Calculated properties

r2SCAN run on MnNi4Pt (F-43m) finished: Mn magnetic moment = 3.93 μ_B, Ni magnetic moment = 0.72 μ_B, Pt magnetic moment = 0.23 μ_B
HSE06 run on PbAlIO6 (P312) finished: theoretical bandgap energy = 3.29 eV
r²SCAN with HSE06 band edges run on lanthanum pyrosilicate (P1), Sm on the La site, lattice site 1a (0.06 0.53 0.48), growth environment most favourable for its incorporation finished: E_form (EF at midgap) = 0.02 eV
r2SCAN run on LiY3Rh2 (P-3m1) finished: small-sphere absorption in water over the 400–700 nm range = 22 μm²/μm³, small-sphere absorption in water over the 700–1350 nm range = 7.0 μm²/μm³
r²SCAN+rVV10 run on C14H14IN3 (P-1) finished: energy offset between the first and second valence bands = 0.00 eV
r²SCAN+rVV10 run on InGaAsP (R3m), (01-18) slab, outermost layer GaAs, subsurface InP and, on the other side, outermost layer InP, subsurface GaAs finished: avg. surface energy γs = 0.72 J/m², mean tensile surface stress τ (in-plane average) = 0.8 N/m
HSE06 run on strontium zincate (R-3m) finished: a = 3.828 Å, unit cell dimension c = 18.02 Å, density = 4.032 g/cm^3, mean nearest-neighbour distance = 1.950 Å, average distance between Zn and its 2 nearest neighbours = 1.754 Å
r²SCAN+rVV10 run on AgCd2AlTe4 (I-42m) finished: occupied Te 5s band center relative to the valence band maximum = -11.04 eV, Te 5p PDOS per atom integrated over occupied states = 4.8, occupied Te 5p band center relative to the valence band maximum = -2.32 eV
r²SCAN+rVV10 shifted to the HSE06 gap run on Ra2SrCl6 (Immm) finished: RI (long-wavelength limit) = 1.70, electronic part of the relative permittivity (εel) = 2.88, index of refraction at 589 nm = 1.72, long-wavelength birefringence = 0.003, birefringence at a wavelength of 589 nm = 0.004, Abbe no. = 49
r²SCAN+rVV10 run on K2LiTiAs2 (Ibam), for T = 600 K finished: phonon frequency below which 50% of the heat is carried for a grain size of 100 nm = 59 cm⁻¹, phonon frequency below which 90% of the heat is carried for a grain size of 100 nm = 134 cm⁻¹
r2SCAN run on V12RhPt3 (Pmmm) finished: DOS at EF with SOC = 1.07 per eV per atom, atomisation energy per atom including spin-orbit effects = 5.23 eV/atom
PBE+U run on Eu3Ir4Zn7 (Immm) finished: atomic volume = 20.4 Å³/atom